Computed values

According to r2SCAN with independent particles and optB86b-vdW's gap, where absorption reaches 1 per μm, germanium monoarsenide (GeAs) (P2/m, no. 10) (remark: by direct transitions alone, 0.66 eV above the indirect gap) has a photon energy at α = 1 × 10⁴ cm⁻¹ of 1.18 eV.
According to r2SCAN+D3 with independent particles and r2SCAN+D3's gap, where absorption reaches 1 per μm, rhombohedral Bi2Te3 (R-3m) (gap: own, wavelength: 589, thickness: 500) has a photon energy at α = 1 × 10⁴ cm⁻¹ of 0.96 eV.
According to r2SCAN with independent particles and HSE06's gap, where absorption reaches 1 per μm, CaZnTi$_{2}$O$_{6}$ (P4$_{2}$/nmc, no. 137) (remark: 0.31 eV above the gap) has a photon energy at α = 1 × 10⁴ cm⁻¹ of 3.77 eV.
According to r2SCAN+rVV10 with independent particles and G0W0's gap, where absorption reaches 1 per μm, AlSbO$_{3}$ (R$\bar{3}$, no. 148) (remark: by direct transitions alone, 0.83 eV above the indirect gap) has a photon energy at α = 1 × 10⁴ cm⁻¹ of 5.81 eV.
At the r2SCAN+rVV10 with independent particles and HSE06's gap, where absorption reaches 1 per μm level, Sn$_{6}$SiO$_{8}$ (F$\bar{4}$3m, no. 216) (remark: by direct transitions alone, 0.57 eV above the indirect gap) shows a photon energy at α = 1 × 10⁴ cm⁻¹ of 2.65 eV.
According to r2SCAN with independent particles and HSE06's gap, where absorption reaches 1 per μm, ScSBr (P4$_{2}$/mmc, no. 131) (remark: 0.82 eV above the gap) has a photon energy at α = 1 × 10⁴ cm⁻¹ of 3.23 eV.
At the r2SCAN+D4 with independent particles and r2SCAN+D4's gap, where absorption reaches 1 per μm level, SbSiTe₃ (R-3) shows a photon energy at α = 1 × 10⁴ cm⁻¹ of 1.06 eV.
At the r2SCAN with independent particles and HSE06's gap, where absorption reaches 1 per μm level, SrCaSi (Pnma, no. 62) (gap: HSE06, wavelength: 589, thickness: 500) shows a photon energy at α = 1 × 10⁴ cm⁻¹ of 0.88 eV.
According to r2SCAN+rVV10 with independent particles and HSE06's gap, where absorption reaches 1 per μm, Na2BeTe2 (Ibam) (remark: by direct transitions alone, 0.30 eV above the indirect gap) has a photon energy at α = 1 × 10⁴ cm⁻¹ of 3.28 eV.
According to an independent-particle absorption spectrum (r2SCAN, shifted to HSE06's gap), K$_{2}$TeCl$_{4}$ (P4/mmm, no. 123) (remark: by direct transitions alone, 2.43 eV above the indirect gap) has a photon energy at α = 1 × 10⁴ cm⁻¹ of 4.54 eV.
According to r2SCAN+rVV10 with independent particles and r2SCAN+rVV10's gap, where absorption reaches 1 per μm, Sn3S2Cl2 (R-3m) has a photon energy at α = 1 × 10⁴ cm⁻¹ of 1.09 eV.
At the an independent-particle absorption spectrum (r2SCAN, shifted to HSE06's gap) level, NbOI3 (C2) (remark: by direct transitions alone, 0.38 eV above the indirect gap) shows a photon energy at α = 1 × 10⁴ cm⁻¹ of 1.79 eV.
At the r2SCAN+rVV10 with independent particles and r2SCAN+rVV10's gap, where absorption reaches 1 per μm level, Zn3Te4 (C2) (remark: by direct transitions alone, 0.62 eV above the indirect gap) shows a photon energy at α = 1 × 10⁴ cm⁻¹ of 1.76 eV.
At the r2SCAN with independent particles and HSE06's gap, where absorption reaches 1 per μm level, BaNb$_{6}$O$_{16}$ (Amm2, no. 38) (remark: by direct transitions alone, 0.79 eV above the indirect gap) shows a photon energy at α = 1 × 10⁴ cm⁻¹ of 3.83 eV.
At the r2SCAN with independent particles and G0W0's gap, where absorption reaches 1 per μm level, Ba$_{3}$YSb$_{2}$O$_{9}$ (Immm, no. 71) (gap: G0W0, wavelength: 285, thickness: 500) (remark: by direct transitions alone, 0.24 eV above the indirect gap) shows a photon energy at α = 1 × 10⁴ cm⁻¹ of 3.67 eV.
According to r2SCAN+rVV10 with independent particles and HSE06's gap, where absorption reaches 1 per μm, lithium aluminum chloride (LiAlCl$_{4}$) (I$\bar{4}$, no. 82) (gap: HSE06, wavelength: 589, thickness: 500) (remark: by direct transitions alone, 0.22 eV above the indirect gap) has a photon energy at α = 1 × 10⁴ cm⁻¹ of 7.33 eV.
According to r2SCAN+rVV10 with independent particles and HSE06's gap, where absorption reaches 1 per μm, CdInBr$_{3}$ (Pnma, no. 62) (remark: by direct transitions alone, 0.57 eV above the indirect gap) has a photon energy at α = 1 × 10⁴ cm⁻¹ of 2.40 eV.
According to r2SCAN+rVV10 with independent particles and HSE06's gap, where absorption reaches 1 per μm, LiGe$_{2}$N$_{3}$ (Cmc2$_{1}$, no. 36) (remark: 0.46 eV above the gap) has a photon energy at α = 1 × 10⁴ cm⁻¹ of 3.43 eV.
At the r2SCAN+rVV10 with independent particles and HSE06's gap, where absorption reaches 1 per μm level, vacancy-ordered double perovskite cesium hexachlorostannate(IV) shows a photon energy at α = 1 × 10⁴ cm⁻¹ of 4.30 eV.
At the r2SCAN with independent particles and HSE06's gap, where absorption reaches 1 per μm level, K$_{6}$BaS$_{4}$ (P4$_{2}$/nmc, no. 137) (gap: HSE06, wavelength: 589, thickness: 500) (remark: 0.32 eV above the gap) shows a photon energy at α = 1 × 10⁴ cm⁻¹ of 3.58 eV.
According to r2SCAN with independent particles and HSE06's gap, where absorption reaches 1 per μm, Zn$_{6}$Ge$_{3}$Se$_{5}$S$_{7}$ (P222$_{1}$, no. 17) has a photon energy at α = 1 × 10⁴ cm⁻¹ of 2.60 eV.
According to r2SCAN+rVV10 with independent particles and HSE06's gap, where absorption reaches 1 per μm, AsSeI (P3m1, no. 156) (remark: by direct transitions alone, 0.03 eV above the indirect gap) has a photon energy at α = 1 × 10⁴ cm⁻¹ of 1.76 eV.
According to r2SCAN with independent particles and HSE06's gap, where absorption reaches 1 per μm, Cs$_{3}$NaPd$_{2}$H$_{4}$ (Cmcm, no. 63) (gap: HSE06, wavelength: 589, thickness: 500) has a photon energy at α = 1 × 10⁴ cm⁻¹ of 1.55 eV.
At the r2SCAN with independent particles and HSE06's gap, where absorption reaches 1 per μm level, TiNbSbO6 (C2) shows a photon energy at α = 1 × 10⁴ cm⁻¹ of 3.37 eV.
At the r2SCAN+rVV10 with independent particles and HSE06's gap, where absorption reaches 1 per μm level, BaP₂Se₆Sr (P2₁, #4) (gap: HSE06, wavelength: 589, thickness: 500) shows a photon energy at α = 1 × 10⁴ cm⁻¹ of 3.34 eV.
At the r2SCAN+rVV10 with independent particles and HSE06's gap, where absorption reaches 1 per μm level, K2S3 (Cmc21) (remark: by direct transitions alone, 0.16 eV above the indirect gap) shows a photon energy at α = 1 × 10⁴ cm⁻¹ of 2.52 eV.
At the r2SCAN with independent particles and HSE06's gap, where absorption reaches 1 per μm level, CdTiS$_{3}$ (I$\bar{4}$2d, no. 122) (remark: by direct transitions alone, 0.25 eV above the indirect gap) shows a photon energy at α = 1 × 10⁴ cm⁻¹ of 2.82 eV.
According to r2SCAN with independent particles and HSE06's gap, where absorption reaches 1 per μm, NaCuHfSe3 (Cmcm) (gap: HSE06, wavelength: 589, thickness: 500) (remark: by direct transitions alone, 0.06 eV above the indirect gap) has a photon energy at α = 1 × 10⁴ cm⁻¹ of 1.13 eV.
According to r2SCAN with independent particles and HSE06's gap, where absorption reaches 1 per μm, InGa2Se3 (Cm) (gap: HSE06, wavelength: 589, thickness: 500) has a photon energy at α = 1 × 10⁴ cm⁻¹ of 1.87 eV.
According to r2SCAN+rVV10 with independent particles and HSE06's gap, where absorption reaches 1 per μm, SiBr2Cl4 (P1) has a photon energy at α = 1 × 10⁴ cm⁻¹ of 2.23 eV.
According to PBE with independent particles and HSE06's gap, where absorption reaches 1 per μm, K3PrS3 (R3c) (gap: HSE06, wavelength: 589, thickness: 500) (remark: by direct transitions alone, 0.15 eV above the indirect gap) has a photon energy at α = 1 × 10⁴ cm⁻¹ of 3.27 eV.
At the r2SCAN with independent particles and HSE06's gap, where absorption reaches 1 per μm level, BaSn$_{4}$O$_{2}$(BO$_{3}$)$_{2}$ (C2/c, no. 15) (remark: 1.08 eV above the gap) shows a photon energy at α = 1 × 10⁴ cm⁻¹ of 2.93 eV.